| compound | symmetry | functional | result |
|---|---|---|---|
| hexagonal Cd₂InO₅Y | P6₃/mmc | GGA-PBEsol | unit cell volume 271.4 Å³; number of atoms in the cell 18; volume per atom 15.08 Å³ |
| hexagonal AsBNb₂ | P6₃/mmc | r2SCAN meta-GGA | unit cell volume 119.2 Å³; number of formula units Z 2 |
| tetragonal AgAlMg₄ | I422 | PET-OMAD-S (machine-learned potential) | unit cell volume (Z = 2) 245.4 Å³ |
| tetragonal CLi₂N₂ | I4/mmm | GGA-PBE | unit cell volume 121.4 Å³; number of formula units Z 2 |
| tetragonal Nb₂Ru₃Ti | P4/mmm | HSEsol | unit cell volume 88.60 Å³; number of formula units Z 1 |
| Ag3SiO4 | C2/c | r2SCAN meta-GGA | unit cell volume 429.8 Å³; number of formula units Z 4 |
| monoclinic As₂Sb₄Se₃ | C2/m | r²SCAN+rVV10 | unit cell volume (Z = 2) 498.1 Å³ |
| tetragonal Cl₄OW | I4 | r²SCAN+rVV10 | unit cell volume (Z = 2) 277.1 Å³ |
| TiWNi4 | C2/m | GGA-PBE | unit cell volume (Z = 2) 149.0 Å³ |
| rhombohedral Bi₂Sn | R3m | r2SCAN meta-GGA | unit cell volume (hexagonal axes) 2049 Å³; number of atoms in the cell 54; volume per atom 37.94 Å³ |
| tetragonal NiP₃Rh₄Sr₂ | P4̄m2 | SevenNet-0 (machine-learned potential) | unit cell volume (Z = 1) 170.1 Å³ |
| tetragonal FeS | - | r²SCAN+rVV10 | unit cell volume (Z = 2) 73.48 Å³; volume per atom 18.37 Å³ |
| orthorhombic CdCu₄MgO₆ | Pmm2 | GGA-PBEsol | unit cell volume (12 atoms) 129.0 Å³ |
| triclinic CdMgO₃Zn | P1 | MACE-MPA-0 (machine-learned potential) | unit cell volume (Z = 2) 164.3 Å³ |
| trigonal GaGe₂S₅Sb | P3m1 | rev-vdW-DF2 | unit cell volume 186.6 Å³; number of atoms in the cell 9; volume per atom 20.74 Å³ |
| triclinic C₄HfZr₄ | P1̄ | r2SCAN meta-GGA | unit cell volume (Z = 2) 260.5 Å³ |
| cubic GaRu₃ | Fm3̄m | r2SCAN meta-GGA | unit cell volume (16 atoms) 224.6 Å³ |
| rhombohedral BiCuSe₂ | R3̄m | SevenNet-0 (machine-learned potential) | unit cell volume (hexagonal axes, Z = 3) 273.7 Å³ |
| trigonal CsF₆NaTh | P3̄ | r2SCAN meta-GGA | unit cell volume 305.1 Å³; number of formula units Z 2 |
| tetragonal HoIn₂Ni₉ | P4/mbm | r2SCAN meta-GGA | unit cell volume (Z = 2) 319.4 Å³ |
| tetragonal AgCu₃ | I4/mmm | PBEsol+SOC | unit cell volume (8 atoms) 101.6 Å³ |
| W | - | EAM (force field) | unit cell volume (2 atoms) 31.70 Å³ |
| hexagonal CdHg | P6̄m2 | PET-OMat-S (machine-learned potential) | unit cell volume 49.51 Å³; number of formula units Z 1; volume per atom 24.76 Å³ |
| orthorhombic Be₃PbS₃Se | Pmm2 | HSE06 hybrid DFT | unit cell volume 150.7 Å³; number of formula units Z 1 |
| monoclinic GeSi₃Ti₂ | P2/c | PET-OMat-S (machine-learned potential) | unit cell volume 175.8 Å³; number of formula units Z 2; volume per atom 14.65 Å³ |
| Ni2AsSb | P-6m2 | GGA-PBEsol | unit cell volume 61.55 Å³; number of formula units Z 1 |
| Sc3GaO | Pmmm | HSE06 hybrid DFT | unit cell volume 84.24 Å³; number of formula units Z 1 |
| BaPt(CN)4 | P4/mmm | r2SCAN meta-GGA | unit cell volume (Z = 1) 214.0 Å³ |
| tetragonal AgAlGa₄Se₈ | P4̄2m | HSE06 hybrid DFT | unit cell volume (Z = 1) 354.8 Å³; volume per atom 25.34 Å³ |
| SnMgO2 | P4mm | PBE+D3(BJ) | unit cell volume 68.75 Å³; number of atoms in the cell 4 |
| triclinic AlIn₂P₃ | P1 | GGA-PBEsol | unit cell volume (12 atoms) 283.2 Å³ |
| rhombohedral NbS₂ | R3m | rVV10 | unit cell volume (hexagonal axes, 18 atoms) 355.3 Å³ |